First-principles data

Task: estimate the r2SCAN+rVV10 result for Ti-terminated Ti2GaC(0001) covered by AgMg(110).
Answer: work of interfacial separation per unit area 3.18 J/m2, metal–substrate work of adhesion Wa (not exceeding 2σ_metal) 2.18 J/m2, Young–Dupré contact angle 0 degrees and vertical distance across the interface 2.46 angstrom

Q: What does r2SCAN+rVV10 give for B2 PrHg(110) on top of TiSi2(021) [Cmcm]?
A: The interface separation energy is 2.31 J/m2, the minimum atom–atom distance between film and substrate is 2.58 angstrom and the contact potential across the interface is -1.58 eV.

Q: What does r2SCAN+rVV10 give for tetragonal TeO2(100) on top of orthorhombic Ag2BaSnSe4(001)?
A: The interface separation energy is 0.300 J/m2, the minimum atom–atom distance between film and substrate is 2.39 angstrom and the interface dipole (ID) is -1.14 eV.

Task: estimate the r2SCAN+rVV10 result for P6322 CaTa4O11(10-12) on R3m MoS2(0001).
Answer: interface separation energy 0.26 J/m2, minimum atom–atom distance between film and substrate 2.84 angstrom and interface dipole (ID) 0.71 eV